Computed values

When F on O's site next to Hf on Al's site in alpha-Al2O3 in R-3c is calculated with r2SCAN meta-GGA, the ΔE relative to the closest pair (lowest found, q = +2, d = 3.22 Å) is -0.18 eV, the ΔE relative to the closest pair (lowest found, q = +2, d = 3.43 Å) is -0.19 eV, the ΔE relative to the closest pair (lowest found, q = +2, d = 3.56 Å) is -0.20 eV, the ΔE relative to the closest pair (lowest found, q = +2, d = 3.86 Å) is -0.19 eV, the ΔE relative to the closest pair (lowest found, q = +2, d = 4.16 Å) is -0.25 eV and the ΔE relative to the closest pair (lowest found, q = +2, d = 4.33 Å) is -0.26 eV. When YPt2Al3 in C2/m is calculated with r2SCAN meta-GGA, the atomic volume is 18 Å³/atom.